## orthorhombic Ni5 Si2 (space group Cccm)
the RPA on formation and cohesion (on r2SCAN's orbitals) results
cohesive energy by the RPA: 4.67 eV per atom
formation energy by the RPA: -0.353 eV per atom
experiment: Ni5 Si2 (P321): formation enthalpy -302 kJ/mol (298 K)